compound  space group  theory  spread of the adsorption energy of CO over BEEF-vdW's ensemble [eV]
B2Ru5Ta3 (100)  #127  the study of adsorption in BEEF-vdW (on RPBE's structures)  0.21